Simulation summary

rhombohedral Hf$_3$CN (R3m) was studied in r²SCAN, where its conventional cell volume (hexagonal axes) equals 215.4 Å³, its number of formula units Z equals 3 and its volume per atom equals 14.36 Å³.
monoclinic UMn$_2$Na$_3$S$_6$ (C2/m) was studied in r²SCAN, where its conventional cell volume (Z = 2) equals 490.8 Å³ and its volume per atom equals 20.45 Å³.